DFT (r2SCAN) run on CuMgGe2O6 in C2/c finished: ratio of bulk modulus to shear modulus = 2.91, longitudinal acoustic velocity = 5.64 km s⁻¹, transverse acoustic velocity = 2.74 km s⁻¹, average sound velocity = 3.08 km s⁻¹, Debye temp. = 412 K, κ_min = 1.2 W m-1 K-1
r2SCAN+rVV10 run on LaHO in P4/nmm finished: maximum M2 (longitudinal acoustic mode) = 1.30 10⁻¹⁵ s³/kg, maximum n⁷p²/(ρv) for Brillouin scattering = 86.0 10⁻⁹ m² s/kg, pressure coefficient of the mean refractive index = 2.97 10⁻³ per GPa, maximum stress-optic coefficient = 6.88 per TPa
DFT (r2SCAN) run on inverse spinel magnesium gallate in Imma finished: electron Fröhlich coupling constant = 1.26, electron polaron binding energy = 102 meV, electron polaron mass = 0.36 mₑ, Fröhlich electron-phonon coupling parameter for holes = 3.94, binding energy of the hole polaron = 336 meV, effective LO phonon energy ħω_LO = 80 meV
DFT (r2SCAN) run on cubic MgPtTe in F4̄3m finished: ε′(633 nm) = 9.7, imaginary dielectric function ε2(633 nm) = 8.8